| Compound | Method | Conventional cell volume [Å³] | Number of formula units Z |
|---|---|---|---|
| gallium mononitride | PBE+D3 | 46.08 | 2 |